r2SCAN+rVV10 predicts that tetragonal CoSn<sub>2</sub>(100) on an orthorhombic SrBi<sub>2</sub>Ta<sub>2</sub>O<sub>9</sub>(110) substrate has a minimum distance across the interface d<sub>min</sub> of 2.05 Å and a dipole-induced potential shift at the interface of 0.58 eV.
r2SCAN+rVV10 predicts that triclinic C<sub>26</sub>H<sub>28</sub>CoN<sub>6</sub>O<sub>8</sub> (space group P-1, triclinic) has a magnetization M of 0.0 μB per atom.
r2SCAN+rVV10 gives rutile-type SnO<sub>2</sub>(110) covered by Au(001) (remark: this method failed a lab check: a work of adhesion's change between two substrates) an interfacial work of separation of 1.18 J m⁻², a work of adhesion (limited to the metal's work of cohesion) of 1.18 J m⁻² and an equilibrium wetting angle θ<sub>eq</sub> of 99 deg.
r²SCAN gives a neutral Zn vacancy in ScAgZn4 (space group F-43m) a net magnetic moment of the vacancy supercell relative to the pristine supercell of 0.00 Bohr magnetons.